Calculated properties

r2SCAN with spin-orbit coupling gives NaPb3SbS5 [P1] a r²SCAN band gap including spin–orbit coupling of 0.73 eV.
r2SCAN with spin-orbit coupling predicts that half-Heusler HfPtPb has a r²SCAN band gap including spin–orbit coupling of 0.77 eV.
r2SCAN with spin-orbit coupling gives CaPb2Br6 [Immm] a r²SCAN band gap including spin–orbit coupling of 2.67 eV.
r2SCAN with spin-orbit coupling gives calcium hafnium oxide [Ima2] a r²SCAN band gap including spin–orbit coupling of 4.64 eV.